Simulation summary

At the HSE06 with spin–orbit coupling level, holes in Sr2SeS (P4/mmm) shows a maximum PF/τ at 600 K with a Seebeck coefficient of at least 100 μV/K in magnitude of 20 ×10¹⁰ W/(m K² s).
At the r²SCAN with spin–orbit coupling level, electrons as charge carriers in rhombohedral SbSiSe3 (R-3) (remark: The undoped crystal's own electrons and holes change the coefficient by 10 μV/K or more up to 10¹⁸ per cm³ at 900 K, and the second set's often at heavier doping and lower temperature too. Those values hang on the gap, and on giving electrons and holes the same relaxation time. r2SCAN usually makes a gap too narrow. HSE06 gives these bands a gap of 0.89 eV) shows a maximum PF/τ at 300 K with a Seebeck coefficient of at least 100 μV/K in magnitude of 2.0 ×10¹⁰ W/(m K² s).
According to r²SCAN with spin–orbit coupling, holes in WP2 (Cmc21) (remark: The undoped crystal's own electrons and holes change the coefficient by 10 μV/K or more up to 10²¹ per cm³ at 300 K, up to 10²¹ at 600 K and up to 10²¹ at 900 K, and the second set's often at heavier doping and lower temperature too. Those values hang on the overlap, and on giving electrons and holes the same relaxation time. r2SCAN can close a real gap. HSE06 gives these bands no gap) has a peak thermoelectric power factor per relaxation time at 300 K of 0.031 ×10¹⁰ W/(m K² s), a peak thermoelectric power factor per relaxation time at 600 K of 0.054 ×10¹⁰ W/(m K² s) and a peak thermoelectric power factor per relaxation time at 900 K of 0.15 ×10¹⁰ W/(m K² s).
At the r²SCAN with spin–orbit coupling level, electrons as charge carriers in monoclinic Ba5SrTe6 (C2/m) shows a peak thermoelectric power factor per relaxation time at 300 K of 10 ×10¹⁰ W/(m K² s), a peak thermoelectric power factor per relaxation time at 600 K of 27 ×10¹⁰ W/(m K² s) and a peak thermoelectric power factor per relaxation time at 900 K of 45 ×10¹⁰ W/(m K² s).
According to HSE06 with spin–orbit coupling, valence-band holes in double perovskite Ba2MgTeO6 has a peak thermoelectric power factor per relaxation time at 300 K of 32 ×10¹⁰ W/(m K² s), a peak thermoelectric power factor per relaxation time at 600 K of 56 ×10¹⁰ W/(m K² s) and a peak thermoelectric power factor per relaxation time at 900 K of 66 ×10¹⁰ W/(m K² s).
At the r²SCAN with spin–orbit coupling level, holes in LaPdAs (P63/mmc) (remark: The undoped crystal's own electrons and holes change the coefficient by 10 μV/K or more up to 10²⁰ per cm³ at 300 K, up to 10²⁰ at 600 K and up to 10²⁰ at 900 K, and the second set's often at heavier doping and lower temperature too. Those values, of which some even have their sign reversed, hang on the overlap, and on giving electrons and holes the same relaxation time. r2SCAN can close a real gap. HSE06 gives these bands no gap) shows a peak thermoelectric power factor per relaxation time at 300 K of 2.3 ×10¹⁰ W/(m K² s), a peak thermoelectric power factor per relaxation time at 600 K of 6.9 ×10¹⁰ W/(m K² s) and a peak thermoelectric power factor per relaxation time at 900 K of 12 ×10¹⁰ W/(m K² s).
At the HSE06 with spin–orbit coupling level, electrons as charge carriers in tetragonal Ag3SbSe4 (I-42m) shows a peak thermoelectric power factor per relaxation time at 300 K of 2.8 ×10¹⁰ W/(m K² s), a peak thermoelectric power factor per relaxation time at 600 K of 9.5 ×10¹⁰ W/(m K² s) and a peak thermoelectric power factor per relaxation time at 900 K of 19 ×10¹⁰ W/(m K² s).
According to r²SCAN with spin–orbit coupling, electrons as charge carriers in orthorhombic calcium borohydride borate (Cmc2_1) has a peak thermoelectric power factor per relaxation time at 300 K of 4.0 ×10¹⁰ W/(m K² s), a peak thermoelectric power factor per relaxation time at 600 K of 11 ×10¹⁰ W/(m K² s) and a peak thermoelectric power factor per relaxation time at 900 K of 18 ×10¹⁰ W/(m K² s).
At the r²SCAN with spin–orbit coupling level, electrons as charge carriers in monoclinic Ag2HgSnSeS3 (Cm) (remark: The undoped crystal's own electrons and holes change the coefficient by 10 μV/K or more up to 10¹⁸ per cm³ at 600 K and up to 10¹⁹ at 900 K, and the second set's often at heavier doping and lower temperature too. Those values hang on the gap, and on giving electrons and holes the same relaxation time. r2SCAN usually makes a gap too narrow. HSE06 gives these bands a gap of 0.83 eV) shows a maximum PF/τ at 900 K with a Seebeck coefficient of at least 100 μV/K in magnitude of 5.4 ×10¹⁰ W/(m K² s).
At the r²SCAN with spin–orbit coupling level, electrons as charge carriers in tetragonal MgBeTe2 (P-4m2) shows a peak thermoelectric power factor per relaxation time at 300 K of 12 ×10¹⁰ W/(m K² s), a peak thermoelectric power factor per relaxation time at 600 K of 33 ×10¹⁰ W/(m K² s) and a peak thermoelectric power factor per relaxation time at 900 K of 73 ×10¹⁰ W/(m K² s).
According to r²SCAN with spin–orbit coupling, electrons as charge carriers in monoclinic rubidium metaphosphate (P2_1/c) has a peak thermoelectric power factor per relaxation time at 300 K of 2.9 ×10¹⁰ W/(m K² s), a peak thermoelectric power factor per relaxation time at 600 K of 8.3 ×10¹⁰ W/(m K² s) and a peak thermoelectric power factor per relaxation time at 900 K of 15 ×10¹⁰ W/(m K² s).
At the r²SCAN with spin–orbit coupling level, electrons as charge carriers in GeAs2-type silicon diphosphide shows a maximum PF/τ at 300 K with a Seebeck coefficient of at least 100 μV/K in magnitude of 25 ×10¹⁰ W/(m K² s).
According to r²SCAN with spin–orbit coupling, electrons in BaYAuSe3 (Cmcm) has a peak thermoelectric power factor per relaxation time at 300 K of 6.4 ×10¹⁰ W/(m K² s), a peak thermoelectric power factor per relaxation time at 600 K of 18 ×10¹⁰ W/(m K² s) and a peak thermoelectric power factor per relaxation time at 900 K of 31 ×10¹⁰ W/(m K² s).
At the r²SCAN with spin–orbit coupling level, valence-band holes in tetragonal BaSrOTe (P4/nmm) shows a peak thermoelectric power factor per relaxation time at 300 K of 24 ×10¹⁰ W/(m K² s), a peak thermoelectric power factor per relaxation time at 600 K of 55 ×10¹⁰ W/(m K² s) and a peak thermoelectric power factor per relaxation time at 900 K of 78 ×10¹⁰ W/(m K² s).
At the HSE06 with spin–orbit coupling level, valence-band holes in β-Ba3Y(BO3)3 (remark: The holes are so heavy that they may hop rather than move in bands, which the calculation assumes) shows a peak thermoelectric power factor per relaxation time at 300 K of 11 ×10¹⁰ W/(m K² s), a peak thermoelectric power factor per relaxation time at 600 K of 11 ×10¹⁰ W/(m K² s) and a peak thermoelectric power factor per relaxation time at 900 K of 10 ×10¹⁰ W/(m K² s).
According to r²SCAN with spin–orbit coupling, electrons as charge carriers in orthorhombic SrCaZnSbAs (Cmc2_1) (remark: The undoped crystal's own electrons and holes change the coefficient by 10 μV/K or more up to 10¹⁸ per cm³ at 900 K, and the second set's often at heavier doping and lower temperature too. Those values hang on the gap, and on giving electrons and holes the same relaxation time. r2SCAN usually makes a gap too narrow. HSE06 gives these bands a gap of 0.83 eV) has a maximum PF/τ at 600 K with a Seebeck coefficient of at least 100 μV/K in magnitude of 11 ×10¹⁰ W/(m K² s) and a maximum PF/τ at 900 K with a Seebeck coefficient of at least 100 μV/K in magnitude of 21 ×10¹⁰ W/(m K² s).
According to r²SCAN with spin–orbit coupling, valence-band holes in tetragonal Ag2CuAsSe4 (I-4) (remark: The undoped crystal's own electrons and holes change the coefficient by 10 μV/K or more up to 10¹⁹ per cm³ at 300 K, up to 10²⁰ at 600 K and up to 10²⁰ at 900 K, and the second set's often at heavier doping and lower temperature too. Those values, of which some even have their sign reversed, hang on the gap, and on giving electrons and holes the same relaxation time. r2SCAN can close a real gap. HSE06 gives these bands a gap of 0.41 eV) has a peak thermoelectric power factor per relaxation time at 300 K of 12 ×10¹⁰ W/(m K² s), a peak thermoelectric power factor per relaxation time at 600 K of 37 ×10¹⁰ W/(m K² s) and a peak thermoelectric power factor per relaxation time at 900 K of 55 ×10¹⁰ W/(m K² s).
According to HSE06 with spin–orbit coupling, electrons as charge carriers in orthorhombic Ba2MgAs2 (Cmc2_1) has a peak thermoelectric power factor per relaxation time at 300 K of 4.0 ×10¹⁰ W/(m K² s), a peak thermoelectric power factor per relaxation time at 600 K of 13 ×10¹⁰ W/(m K² s) and a peak thermoelectric power factor per relaxation time at 900 K of 25 ×10¹⁰ W/(m K² s).
According to HSE06 with spin–orbit coupling, valence-band holes in 3R-molybdenum sulfide selenide has a peak thermoelectric power factor per relaxation time at 300 K of 3.7 ×10¹⁰ W/(m K² s), a peak thermoelectric power factor per relaxation time at 600 K of 11 ×10¹⁰ W/(m K² s) and a peak thermoelectric power factor per relaxation time at 900 K of 25 ×10¹⁰ W/(m K² s).
At the r²SCAN with spin–orbit coupling level, valence-band holes in orthorhombic Ba2MgBi2 (Ibam) (remark: The undoped crystal's own electrons and holes change the coefficient by 10 μV/K or more up to 10¹⁸ per cm³ at 600 K and up to 10¹⁹ at 900 K, and the second set's often at heavier doping and lower temperature too. Those values hang on the gap, and on giving electrons and holes the same relaxation time. r2SCAN usually makes a gap too narrow. HSE06 gives these bands a gap of 0.51 eV) shows a peak thermoelectric power factor per relaxation time at 300 K of 5.8 ×10¹⁰ W/(m K² s), a peak thermoelectric power factor per relaxation time at 600 K of 17 ×10¹⁰ W/(m K² s) and a peak thermoelectric power factor per relaxation time at 900 K of 27 ×10¹⁰ W/(m K² s).
At the HSE06 with spin–orbit coupling level, electrons as charge carriers in orthorhombic SrGa2Te4 (Cccm) shows a peak thermoelectric power factor per relaxation time at 300 K of 2.0 ×10¹⁰ W/(m K² s), a peak thermoelectric power factor per relaxation time at 600 K of 5.3 ×10¹⁰ W/(m K² s) and a peak thermoelectric power factor per relaxation time at 900 K of 9.4 ×10¹⁰ W/(m K² s).
According to HSE06 with spin–orbit coupling, valence-band holes in monoclinic As2Te5 (C2/m) has a peak thermoelectric power factor per relaxation time at 300 K of 5.5 ×10¹⁰ W/(m K² s), a peak thermoelectric power factor per relaxation time at 600 K of 15 ×10¹⁰ W/(m K² s) and a peak thermoelectric power factor per relaxation time at 900 K of 23 ×10¹⁰ W/(m K² s).
At the HSE06 with spin–orbit coupling level, electrons as charge carriers in orthorhombic barium metaniobate (Pmma) shows a peak thermoelectric power factor per relaxation time at 300 K of 12 ×10¹⁰ W/(m K² s), a peak thermoelectric power factor per relaxation time at 600 K of 24 ×10¹⁰ W/(m K² s) and a peak thermoelectric power factor per relaxation time at 900 K of 37 ×10¹⁰ W/(m K² s).
At the r²SCAN with spin–orbit coupling level, electrons as charge carriers in natrite (soda ash) shows a peak thermoelectric power factor per relaxation time at 300 K of 3.3 ×10¹⁰ W/(m K² s), a peak thermoelectric power factor per relaxation time at 600 K of 9.0 ×10¹⁰ W/(m K² s) and a peak thermoelectric power factor per relaxation time at 900 K of 16 ×10¹⁰ W/(m K² s).
At the r²SCAN with spin–orbit coupling level, electrons as charge carriers in tetragonal Ba2InO3F (P4/nmm) shows a peak thermoelectric power factor per relaxation time at 300 K of 2.8 ×10¹⁰ W/(m K² s), a peak thermoelectric power factor per relaxation time at 600 K of 8.8 ×10¹⁰ W/(m K² s) and a peak thermoelectric power factor per relaxation time at 900 K of 17 ×10¹⁰ W/(m K² s).
According to HSE06 with spin–orbit coupling, electrons as charge carriers in monoclinic Mg3SeS2 (Cc) has a peak thermoelectric power factor per relaxation time at 300 K of 4.9 ×10¹⁰ W/(m K² s), a peak thermoelectric power factor per relaxation time at 600 K of 17 ×10¹⁰ W/(m K² s) and a peak thermoelectric power factor per relaxation time at 900 K of 33 ×10¹⁰ W/(m K² s).
At the HSE06 with spin–orbit coupling level, electrons in Cu2O3 (Fdd2) shows a peak thermoelectric power factor per relaxation time at 300 K of 14 ×10¹⁰ W/(m K² s), a peak thermoelectric power factor per relaxation time at 600 K of 31 ×10¹⁰ W/(m K² s) and a peak thermoelectric power factor per relaxation time at 900 K of 47 ×10¹⁰ W/(m K² s).
According to r²SCAN with spin–orbit coupling, electrons as charge carriers in tetragonal barium molybdate (I4_1/amd) has a peak thermoelectric power factor per relaxation time at 300 K of 4.2 ×10¹⁰ W/(m K² s), a peak thermoelectric power factor per relaxation time at 600 K of 11 ×10¹⁰ W/(m K² s) and a peak thermoelectric power factor per relaxation time at 900 K of 17 ×10¹⁰ W/(m K² s).
At the r²SCAN with spin–orbit coupling level, valence-band holes in trigonal ordered Cd0.5Zn0.5Se0.5S0.5 (P3m1) (remark: The undoped crystal's own electrons and holes change the coefficient by 10 μV/K or more up to 10¹⁸ per cm³ at 900 K, and the second set's often at heavier doping and lower temperature too. Those values hang on the gap, and on giving electrons and holes the same relaxation time. r2SCAN usually makes a gap too narrow. HSE06 gives these bands a gap of 1.53 eV) shows a maximum PF/τ at 300 K with a Seebeck coefficient of at least 100 μV/K in magnitude of 4.0 ×10¹⁰ W/(m K² s) and a maximum PF/τ at 600 K with a Seebeck coefficient of at least 100 μV/K in magnitude of 17 ×10¹⁰ W/(m K² s).
At the HSE06 with spin–orbit coupling level, valence-band holes in orthorhombic Ti2GeO6 (Ibam) (remark: The holes are so heavy that they may hop rather than move in bands, which the calculation assumes) shows a peak thermoelectric power factor per relaxation time at 300 K of 11 ×10¹⁰ W/(m K² s), a peak thermoelectric power factor per relaxation time at 600 K of 14 ×10¹⁰ W/(m K² s) and a peak thermoelectric power factor per relaxation time at 900 K of 15 ×10¹⁰ W/(m K² s).
At the r²SCAN with spin–orbit coupling level, valence-band holes in tetragonal potassium azide shows a peak thermoelectric power factor per relaxation time at 300 K of 9.5 ×10¹⁰ W/(m K² s), a peak thermoelectric power factor per relaxation time at 600 K of 24 ×10¹⁰ W/(m K² s) and a peak thermoelectric power factor per relaxation time at 900 K of 31 ×10¹⁰ W/(m K² s).
According to r²SCAN with spin–orbit coupling, electrons as charge carriers in monoclinic palladium diphosphide (C2/c) (remark: The undoped crystal's own electrons and holes change the coefficient by 10 μV/K or more up to 10¹⁸ per cm³ at 600 K and up to 10¹⁹ at 900 K, and the second set's often at heavier doping and lower temperature too. Those values hang on the gap, and on giving electrons and holes the same relaxation time. r2SCAN usually makes a gap too narrow. HSE06 gives these bands a gap of 0.99 eV) has a peak thermoelectric power factor per relaxation time at 300 K of 18 ×10¹⁰ W/(m K² s), a peak thermoelectric power factor per relaxation time at 600 K of 51 ×10¹⁰ W/(m K² s) and a peak thermoelectric power factor per relaxation time at 900 K of 87 ×10¹⁰ W/(m K² s).